DFT results

r2SCAN+rVV10 predicts that a film of cubic ScNiSb(110) on orthorhombic LaGaO$_{3}$(001) has a work of separation of 1.85 J/m², a shortest distance across of 1.96 Å and an interface dipole of 0.53 eV.

r2SCAN + spin-orbit coupling gives hole-type charge carriers in orthorhombic SrPdP$_{2}$O$_{7}$ (space group Imma, no. 74) (remark: The undoped crystal's own electrons and holes change the coefficient by 10 μV/K or more up to 10¹⁹ per cm³ at 900 K, and the second set's often at heavier doping and lower temperature too. Those values hang on the gap, and on giving electrons and holes the same relaxation time. r2SCAN usually makes a gap too narrow. HSE06 gives these bands a gap of 2.55 eV) a Seebeck coefficient at 300 K (doping 1e+18 per cm³) of 666 μV/K, a Seebeck coefficient at 300 K (doping 1e+19 per cm³) of 468 μV/K, a Seebeck coefficient at 300 K (doping 1e+20 per cm³) of 267 μV/K and a Seebeck coefficient at 300 K (doping 1e+21 per cm³) of 52 μV/K.

r2SCAN+D3(BJ) gives KLaSi2O6 (space group Fm-3m) (remark: doubtful) a hole mass (harmonic mean over directions) of 0.994 m_e.

r2SCAN+rVV10 with HSE06 band edges predicts that Te vacancy in BiSiTe3 (space group R-3) (in the growth that favours it most) (remark: further charges may be stable) has a formation energy with Fermi level in mid gap of 1.61 eV.

r2SCAN meta-GGA predicts that Sc4RuZn3 (space group P4/mmm) has an absorption of a small sphere in water (400 to 700 nm) of 16 μm²/μm³ and an absorption of a small sphere in water (700 to 1350 nm) of 7.8 μm²/μm³.

r2SCAN meta-GGA predicts that orthorhombic NaSbO$_{3}$ (space group Cmcm, no. 63) (uniaxial strain ε = +1% along [010]) (remark: doubtful) has a hole mass (harmonic mean over directions) of 1.457 m_e.

rVV10 gives a neutral Se vacancy in WMo3S6Se2 (space group Imm2) (24-atom cell, from the pure elements) a formation energy of 2.66 eV.

r2SCAN meta-GGA predicts that monoclinic NiRhP$_{6}$ (space group C2/m, no. 12) has a nearest neighbours (P–P) of 2.22 Å, a nearest neighbours (Ni–P) of 2.29 Å and a nearest neighbours (Rh–P) of 2.34 Å.

r2SCAN meta-GGA predicts that monoclinic BiCu$_{6}$S$_{6}$ (space group Cm, no. 8) has a field gradient Vzz (Bi) of 8.15 ×10²¹ V/m², a field gradient's asymmetry (Bi) of 0.60, a quadrupole coupling size (Bi) of 83.1 MHz and a highest NQR line (Bi) of 13.5 MHz.

r2SCAN meta-GGA predicts that a random alloy of Cu2SiSe0.312S2.688 (space group Cc) has a mean nearest neighbour distances (Cu–Se) of 2.41 Å, a mean nearest neighbour distances (Cu–S) of 2.29 Å, a mean nearest neighbour distances (Si–Se) of 2.30 Å and a mean nearest neighbour distances (Si–S) of 2.17 Å.

r2SCAN+U and HSE06 predicts that layered LiCrO2 (space group R-3m) has an electronic permittivity of 4.14, an ionic permittivity of 8.83, a refractive index of 2.03, a birefringence of 0.326, a reflectance below the gap of 0.116 and an electronic polarisability of 4.26 Å³ per formula unit.

r2SCAN meta-GGA predicts that cubic Sr$_{4}$CaTa$_{3}$O$_{12}$ (space group Im-3m, no. 229) has a states at Fermi level with spin-orbit coupling of 0.22 per eV per atom.

r2SCAN+rVV10 predicts that SrCe2PuAs4 (space group P2/m) has a states at the Fermi level per eV per atom of its element (Sr 4d) of 0.043, a states at the Fermi level per eV per atom of its element (Ce 5d) of 0.051, a states at the Fermi level per eV per atom of its element (Ce 4f) of 2.34, a states at the Fermi level per eV per atom of its element (Pu 6d) of 0.083, a states at the Fermi level per eV per atom of its element (Pu 5f) of 0.054 and a states at the Fermi level per eV per atom of its element (As 4s) of 0.00.

r2SCAN+rVV10 and HSE06 predicts that hexagonal Na$_{6}$MnTe$_{4}$ (space group P6$_{3}$mc, no. 186) has an electronic permittivity of 4.50, an ionic permittivity of 4.26, a refractive index of 2.12, a birefringence of 0.043, a reflectance below the gap of 0.129 and an electronic polarisability of 42.4 Å³ per formula unit.

r2SCAN shifted to the HSE06 gap predicts that trigonal SrCrOsO$_{6}$ (space group P312, no. 149) has a refractive index at long wavelengths of 3.04, an electronic permittivity of 9.26, a birefringence at long wavelengths of 1.120, a birefringence at 589 nm of 2.288, an onset of direct absorption at 1 per μm of 1.29 eV and a calculated onset above band gap of 0.25 eV.

r2SCAN+rVV10 predicts that Na3Tl2NbSe6 (space group C2/m) has a mean interband ε2 from 800 to 2500 nm of 13.

r2SCAN meta-GGA predicts that orthorhombic La$_{3}$Mg$_{2}$Au$_{3}$Al (space group Amm2, no. 38) has a states at the Fermi level of 0.69 per eV per atom.

r2SCAN meta-GGA predicts that Ce2NbWN6 (space group P2_1/c, monoclinic) has an absorption of a small sphere in water (400 to 700 nm) of 14 μm²/μm³ and an absorption of a small sphere in water (700 to 1350 nm) of 4.5 μm²/μm³.

PET-MAD-S 1.6 (machine-learned potential) predicts that tetragonal Sr$_{2}$PdLiN (space group P4/mmm, no. 123) has a lowest optical phonon at the zone centre (negative if imaginary) of 62.95 cm⁻¹.

r2SCAN meta-GGA predicts that orthorhombic Hf$_{5}$Ru$_{6}$In (space group Immm, no. 71) has an electrons per atom (filled shells, Hf 5d) of 2.8, a band centre from the Fermi level (filled shells, Hf 5d) of -2.66 eV, an electrons per atom (filled shells, Ru 4d) of 7.4, a band centre from the Fermi level (filled shells, Ru 4d) of -2.31 eV, an electrons per atom (filled shells, In 5s) of 1.0 and a band centre from the Fermi level (filled shells, In 5s) of -6.61 eV.

r2SCAN meta-GGA predicts that Sr2CuAuP2 (space group P-6m2) has a bulk over shear modulus of 1.69, a longitudinal sound speed of 4.50 km/s, a transverse sound speed of 2.59 km/s, a mean sound speed of 2.87 km/s, a Debye temperature of 305 K and a minimum lattice thermal conductivity of 0.69 W/(m K).

r2SCAN+rVV10 with HSE06 band edges predicts that rhombohedral MoS$_{2}$(0001) on top of rhombohedral InSe(0001) has a valence offset (film less substrate) of 0.18 eV and a conduction offset (film less substrate) of 0.46 eV.

r2SCAN meta-GGA gives monoclinic AgInW$_{2}$O$_{8}$ (space group C2/c, no. 15) an electrons per atom (filled shells, Ag 4d) of 9.9, a band centre from the valence band top (filled shells, Ag 4d) of -1.27 eV, an electrons per atom (filled shells, In 5s) of 0.5, a band centre from the valence band top (filled shells, In 5s) of -6.69 eV, an electrons per atom (filled shells, In 5p) of 0.7 and a band centre from the valence band top (filled shells, In 5p) of -5.20 eV.

r2SCAN meta-GGA gives monoclinic Bi$_{2}$IrO$_{6}$ (space group Pc, no. 7) a formation energy of -1.05 eV/atom.